First-principles data

LaZnAl (C2/m, #12) by DFT (PBEsol) → enthalpy of formation -0.3 eV/atom
corundum-type Co2O3 by HSE06 hybrid DFT → bulk modulus calculated with the HSE06 hybrid functional 286 GPa, shear modulus (HSE06) 183 GPa, E (HSE06) 453 GPa
YbPt2B (P6222) by r2SCAN meta-GGA → ρλ product along the least favorable axis 30.0 ×10⁻¹⁶ Ω m², spin polarization of the current 24 %
TlSiS3 (P-31m, #162), biaxially strained by +1.5% in the (0001) plane by DFT-LDA (remark: without LO-TO splitting) → top zone-centre optical mode 524 1/cm
ordered TaRuSb0.5As0.5 (Pm, #6) by r2SCAN meta-GGA → distance between the nearest tantalum and ruthenium atoms 2.54 Å, distance between the nearest ruthenium and arsenic atoms 2.57 Å, distance between the nearest ruthenium and antimony atoms 2.63 Å
MnFe2PdNi2, (110)-oriented slab, slab thickness of about 7 Å, surface indexed in the ordered cell by r2SCAN meta-GGA → work function φ 4.6 eV
K2HfCl8 (C2/m, #12) by r2SCAN+rVV10 → energy above the hull (EAH) 56 meV atom⁻¹, cohesion energy 3.61 eV/atom, mass per unit volume 2.59 g/cm³, formation energy with SOC -1.882 eV/atom
NaGaW2O8 (P2/c, #13) by r2SCAN's bands fitted to HSE06's (with spin-orbit coupling) → Eg of the adopted band structure in HSE06 with spin-orbit interaction 4.63 eV